DFT results

crystal; symmetry; case; theory; result
hafnium nickel silicide HfNiSi3; P2/m; -0.8% biaxial strain in the (100) plane; PBEsol+DMFT; linear specific heat coefficient γ 2.240 mJ/(mol K²)
YZrAl2 intermetallic; Pmmm; -; r2SCAN meta-GGA; "E_above_hull 93 meV per atom; cohesive energy Ec 4.67 eV per atom; DOS at the Fermi level 0.60 per eV per atom; bare electronic specific heat coefficient γ 5.64 mJ/(mol K²); density ρ 4.58 g cm⁻³"
Ba3LaInO6; R-3c; -; r2SCAN meta-GGA; "constant-volume heat capacity at 50 K 67 J/(mol K); constant-volume heat capacity at 100 K 141 J/(mol K); constant-volume heat capacity at 200 K 216 J/(mol K); constant-volume heat capacity at 298 K 243 J/(mol K); constant-volume heat capacity at 600 K 266 J/(mol K); constant-volume heat capacity at 1000 K 272 J/(mol K)"
Pd2Ga2Al intermetallic; P-3m1; -; r2SCAN meta-GGA; "vib. entropy (50 K) 16.5 J/(mol K); vib. entropy (100 K) 58.0 J/(mol K); vib. entropy (200 K) 125.5 J/(mol K); vib. entropy (298 K) 171.0 J/(mol K); vib. entropy (600 K) 255.5 J/(mol K); vib. entropy (1000 K) 318.5 J/(mol K)"
La2Zn2S5; Pnma; -; PET-MAD, harmonic, on a structure that the potential relaxed and DFT didn't; "first phononic band gap edge ratio from a machine-learned interatomic potential (upper/lower, 1 when there is no gap) 1.09; EZP (ML potential) 33.3 meV per atom; vibrational contribution to the entropy at T = 298 K (ML potential) 296.1 J/(mol K)"
magnesium nickel germanide MgNiGe2; P4/nmm; -; r2SCAN meta-GGA; "E_above_hull 104 meV per atom; cohesive energy Ec 3.70 eV per atom; DOS at the Fermi level 0.30 per eV per atom; bare electronic specific heat coefficient γ 2.88 mJ/(mol K²); density ρ 6.01 g cm⁻³"
ScNb4Ru5 intermetallic; P4/mmm; -; r2SCAN meta-GGA; "E_above_hull 59 meV per atom; cohesive energy Ec 6.49 eV per atom; DOS at the Fermi level 0.92 per eV per atom; bare electronic specific heat coefficient γ 21.7 mJ/(mol K²); density ρ 9.63 g cm⁻³"
strontium lanthanum platinum oxide Sr2LaPtO6; P2_1/c; -; r2SCAN meta-GGA; "E_above_hull 41 meV per atom; cohesive energy Ec 5.42 eV per atom; DOS at the Fermi level 0.36 per eV per atom; bare electronic specific heat coefficient γ 8.5 mJ/(mol K²); density ρ 6.79 g cm⁻³; E_form (SOC) -2.415 eV per atom"
strontium silver oxide SrAgO2; P4/mmm; -; r2SCAN meta-GGA; "E_above_hull 0.0 meV per atom; cohesive energy Ec 4.25 eV per atom; DOS at the Fermi level 0.15 per eV per atom; bare electronic specific heat coefficient γ 1.40 mJ/(mol K²); density ρ 6.37 g cm⁻³"
rhodium platinum silicide RhPtSi; F-43m; -; PBEsol+DMFT; linear specific heat coefficient γ 2.385 mJ/(mol K²)
CaLa2Ag9 intermetallic; R-3m; -; r2SCAN meta-GGA; "E_above_hull 75 meV per atom; cohesive energy Ec 3.17 eV per atom; DOS at the Fermi level 0.63 per eV per atom; bare electronic specific heat coefficient γ 17.8 mJ/(mol K²); density ρ 8.16 g cm⁻³"
rubidium cerium chloride Rb6CeCl8; Fm-3m; -; r2SCAN+U; "E_above_hull 48 meV per atom; DOS at the Fermi level 0.41 per eV per atom; bare electronic specific heat coefficient γ 14.4 mJ/(mol K²); density ρ 2.64 g cm⁻³"